DFT results

Q: What does r2SCAN give for the (0 1 0) surface plane of cobalt vanadium nitride (Co₂VN₃) [Imm2, No. 44] (remark: on (010), O next to Co, H to N and V)?
A: The ETS for H₂O dissociation in r2SCAN is -0.78 eV.